At the HSE06 level, Sb_Ge-N_Ge in Ge shows a total magnetic moment in charge state 0 of 0 μB. According to HSE06, Va_Si-Ge_Si in Si (remark: another spin is within 0.1 eV) has a total magnetic moment in charge state 0 of 0 μB and a total magnetic moment in charge state -1 of 3 μB. At the HSE06 level, Ga on In's site next to Mo on In's site in bixbyite In2O3 [Ia-3] shows a total magnetic moment in charge state +3 of 0 μB, a total magnetic moment in charge state +2 of 1 μB and a total magnetic moment in charge state +1 of 2 μB. At the HSE06 level, the complex formed by a vanadium atom occupying a Si lattice site and an As atom occupying a Si lattice site in 4H-SiC shows a total magnetic moment in charge state +2 of 0 μB, a total magnetic moment in charge state +1 of 1 μB and a total magnetic moment in charge state 0 of 2 μB. At the HSE06 level, Sr_Hf-La_Hf in HfZrO4 [Pc] (compositionally ordered alloy) shows a total magnetic moment in charge state 0 of 1 μB and a total magnetic moment in charge state -3 of 0 μB. At the HSE06 level, W_Hf-S_O in baddeleyite-type HfO2 (remark: some electrons of S_O–W_Hf(-3) may be the host's own; a level of S_O–W_Hf may be missing) shows a total magnetic moment in charge state -3 of 1 μB. At the HSE06 level, Va_B-Al_B in h-BN [P63/mmc] (remark: Al_B–v_B(-3) has rearranged away from the named sites; Al_B–v_B(-3) may not be converged) shows a total magnetic moment in charge state -3 of 0 μB. At the HSE06 level, C on Si's site in zinc-blende SiGe [F-43m] (an ordered alloy) (remark: C_Si(0) can rearrange into a lower defect) shows a total magnetic moment in charge state 0 of 0 μB.